Calculations on BeSi2C2 in R3m, No. 160 with DFT (r2SCAN) yield a net magnetic moment μ of 0.0 Bohr magnetons per atom.
Calculations on tetragonal BiOCl with r²SCAN+D3 yield an E_f of -1.5 eV per atom. Measurements on it find a formation enthalpy of -366.9 kJ/mol (298.15 K).
Calculations on tetragonal ZrSiSe(001) on a perovskite CaSnO3(010) substrate with r²SCAN+rVV10 (remark: this method failed a lab check: work of separation) yield a W_sep of 0.44 J/m2.
Calculations on MgAgZn2 in I-4m2 with DFT (r2SCAN) yield an Ag–Zn nearest-neighbor distance of 2.78 angstrom, a Mg–Ag nearest-neighbor distance of 2.78 angstrom and a Mg–Zn nearest-neighbor distance of 2.78 angstrom.
Calculations on amorphous Ta0.69Al0.31O2.19 with r²SCAN+rVV10 (remark: a learned potential made the glass) yield a dens. of 6.583 g/cm^3, a Young's modulus E of 97.325 GPa, a mean number of nearest neighbours around a cation of 5.240, an average bond length d_avg of 1.916 angstrom and a ΔE_form of -3.069 eV per atom.
With r²SCAN+rVV10, we obtain for aluminum phosphorus boron oxide glass (P/(Al+P+B) = 0.24, B/(Al+P+B) = 0.11) (remark: a learned potential made the glass; this method failed its lab check; its conductivities tend to be low) an AF thermal conductivity at 100 K of 0.447 W m⁻¹ K⁻¹, an AF thermal conductivity at 150 K of 0.651 W m⁻¹ K⁻¹, an AF thermal conductivity at 200 K of 0.802 W m⁻¹ K⁻¹, an AF thermal conductivity at 250 K of 0.912 W m⁻¹ K⁻¹, an AF thermal conductivity at 400 K of 1.10 W m⁻¹ K⁻¹ and an AF thermal conductivity at 500 K of 1.17 W m⁻¹ K⁻¹.
Calculations on InNbO4 in P2/c, No. 13 (ε_biax = +2% in the (001) plane) with HSE06+BSE yield a binding energy of the first direct exciton of 0.466 eV, an EX (lowest bright state) of 4.403 eV and a refractive index n at 589 nm with electron-hole interaction of 2.314.
Calculations on SrSb2O4 in C2/m, No. 12 with r²SCAN+rVV10 yield a b-axis hole effective mass of 0.81 m₀, a hole effective mass at 3° from the c axis of 2.8 m₀ and a hole effective mass at 3° from the normal to the bc plane of 8.6 m₀.
With r²SCAN + spin-orbit coupling, we obtain for electrons in SrInAs in Pnma (remark: The undoped crystal's own electrons and holes change the coefficient by 10 μV/K or more up to 10²⁰ per cm³ at 300 K, up to 10²¹ at 600 K and up to 10²¹ at 900 K, and the second set's often at heavier doping and lower temperature too. Those values hang on the overlap, and on giving electrons and holes the same relaxation time. r2SCAN can close a real gap. HSE06 gives these bands no gap) a thermopower at 300 K for a doping level of 1e+18 cm⁻³ of -10 μV K⁻¹, a thermopower at 300 K for a doping level of 1e+19 cm⁻³ of -10 μV K⁻¹, a thermopower at 300 K for a doping level of 1e+20 cm⁻³ of -15 μV K⁻¹ and a thermopower at 300 K for a doping level of 1e+21 cm⁻³ of -23 μV K⁻¹.
Calculations on Ti2RhIr5 in Pbam, No. 55 with DFT (r2SCAN) yield a 3d-projected local density of states at the Fermi level per eV per titanium atom of 0.44, a 4d-projected local density of states at the Fermi level per eV per rhodium atom of 0.62 and a 5d-projected local density of states at the Fermi level per eV per iridium atom of 0.68.
With DFT (r2SCAN), we obtain for Hf2SnN in R3m, No. 160 a DOS at EF of 0.33 per eV per atom.
With r²SCAN+U+rVV10 shifted to the HSE06 gap, we obtain for KNaWBr6 in P-31c, No. 163 a static refractive index n(0) of 1.97, an optical dielectric constant of 3.89, a refractive index at a wavelength of 589 nm of 2.06, an optical birefringence (λ → ∞) of 0.002, a double refraction for 589 nm light of 0.137 and an absorption threshold for vertical transitions at α = 1 μm⁻¹ of 1.38 eV.
Calculations on P-3m1 La2O3(0001) on P-1 Bi4O7(010) with r²SCAN+rVV10 with HSE06 band edges yield a hole barrier from La2O3 into Bi4O7 of -0.03 eV and an electron barrier from Bi4O7 into La2O3 of 3.16 eV.
Calculations on BaLa2Ag3 in P4/mmm, No. 123 with DFT (PBEsol) yield a min. optical phonon freq. at Γ (imag. as negative) of 39.58 1/cm.
Calculations on Rb4U3Si4O17 in C2/m, No. 12 with hybrid DFT (HSE06) yield a calculated E_gap of 2.5 eV.
Calculations on TmTl (110) in Pm-3m, No. 221 (TmTl-terminated, with TmTl beneath) with DFT (r2SCAN) yield an electron work function of 3.8 eV.
With r²SCAN+rVV10 with HSE06 band edges, we obtain for a film of hexagonal SrCuAs(10-12) on cubic ScF3(110) a hole barrier from SrCuAs into ScF3 of 7.39 eV and an electron barrier from ScF3 into SrCuAs of -0.874 eV.
With revTPSS, we obtain for perovskite KNiF3 in Pm-3m a C33 of 159 GPa, a C44 of 34.8 GPa and a C66 of 34.8 GPa.
With r²SCAN+rVV10, we obtain for Cs2NbI5Br in I4mm, No. 107 a ΔE_hull of 0.0 meV per atom, a cohesive energy (E_coh) of 3.14 eV per atom, a crystallographic density Dx of 4.81 g/cm^3 and a ΔEf with SOC of -1.227 eV per atom.
Calculations on VSi6C6HS2 in P3m1, No. 156 with DFT (r2SCAN) yield an E_f of -0.4 eV per atom.
Calculations on La2AlSi2 in Immm, No. 71 with HISS yield a min. optical phonon freq. at Γ (imag. as negative) of 119.7 1/cm.
Calculations on a film of monoclinic As2Se3(010) on monoclinic SrSiO3(11-1) with r²SCAN+rVV10 with HSE06 band edges yield a hole barrier from As2Se3 into SrSiO3 of 2.61 eV and an electron barrier from SrSiO3 into As2Se3 of -1.89 eV.
Calculations on RbInH2 in Pnma, No. 62 with DFT (r2SCAN) yield a b-axis hole effective mass of 0.11 m₀, a hole effective mass along the a axis of 16 m₀ and a hole eff. mass (c direction) of 16 m₀.
With r²SCAN+rVV10, we obtain for Cu2In2Te3S in C2, No. 5 (T = 300 K) a cutoff frequency for 50% of the phonon heat transport of 30 1/cm and a cutoff frequency for 90% of the phonon heat transport of 64 1/cm.